Computed values

When MoGaInO6 (P4_2nm) is calculated with r²SCAN, the electron effective mass is 0.88 m_e. When SnLa2N (Cccm) is calculated with r2SCAN+rVV10 (remark: metallic, and in good metals electrons carry most of the heat), the bulk/shear modulus ratio is 2.39, the speed of longitudinal sound waves is 3.20 km s⁻¹, the sound velocity v_T (shear mode) is 1.66 km s⁻¹, the v_m is 1.85 km s⁻¹, the θ_D is 181 K and the κ_ph,min is 0.39 W/m-K. When PdBi2SrO6 (R3) is calculated with r2SCAN + SOC, the E_g (r2SCAN+SOC) is 1.22 eV. When the neutral manganese vacancy in Rh3MnLa2Ge4 (P-4m2) (at the Mn-rich extreme) is calculated with r²SCAN, the E_form is 1.03 eV.